Computed values

According to r²SCAN, CaGaB3O7 (space group Cmme) (T = 600 K) has a lattice thermal conductivity within one 100 nm grain (a) of 4.1 W/(m K), a lattice thermal conductivity within one 100 nm grain (b) of 5.1 W/(m K) and a lattice thermal conductivity within one 100 nm grain (c) of 3.1 W/(m K).

At the r²SCAN+rVV10 level, CaI2/GaGeTe bilayer shows a binding energy of 9.32 meV/Å², a spacing of 3.91 Å and an interface dipole of -0.0478 eV.

According to r²SCAN, Sr3Cu2O5 (space group Immm) (T = 300 K) has a median free path (heat carriers) of 28 nm, a median speed (heat carriers) of 3.2 km/s and a median lifetime (heat carriers) of 7.9 ps.

According to r²SCAN, Zr7PS12 (space group R-3) has a states at the Fermi level per eV per atom of its element (Zr 4d) of 0.58, a states at the Fermi level per eV per atom of its element (P 3p) of 0.054 and a states at the Fermi level per eV per atom of its element (S 3p) of 0.094.

At the r²SCAN level, NaTl3Be2F8 (space group P-3m1) shows a mean Bader basin volume (Na) of 7.9 Å³, a mean Bader basin volume (Tl) of 27.3 Å³, a mean Bader basin volume (Be) of 1.3 Å³ and a mean Bader basin volume (F) of 14.9 Å³.

According to r²SCAN shifted to the HSE06 gap, Hg3HfSe2F6 (space group P-3m1) has a refractive index at long wavelengths of 2.03, an electronic permittivity of 4.10, a refractive index at 589 nm of 2.10, a birefringence at long wavelengths of 0.094, a birefringence at 589 nm of 0.106 and a Abbe number of 20.

According to MS0, ordered Mg0.125Zn0.875S0.875Se0.125 (space group P3m1) has a computed widest gap near the Fermi level of 2.246 eV and a computed gap between filled and empty levels of 2.246 eV.

According to r²SCAN, Cu3Au-type VIr3(110) surface (terminated by VIr over 2 Ir) has a work function of 4.24 eV.

At the r²SCAN+rVV10 level, Sc4GeBiTe2 (space group P2/m) shows an elastic constant (C11) of 123 GPa, an elastic constant (C12) of 36.6 GPa, an elastic constant (C13) of 47.5 GPa, an elastic constant (C22) of 128 GPa, an elastic constant (C23) of 49.8 GPa and an elastic constant (C33) of 116 GPa.

According to r²SCAN+rVV10, Cu2RhBr6 (space group C2/m) has a site moments (Cu) of 0.31 μB.

At the r²SCAN+rVV10 level, F-43m ZrCoBi(110) on P21/m HfS3(001) shows a work of separation of 1.30 J/m², a shortest distance across of 2.23 Å and an interface dipole of -1.15 eV.

At the GGA-PBEsol level, ordered YNiAl0.5Ga1.5 (space group Cm) shows an energy of formation of -0.69 eV per atom.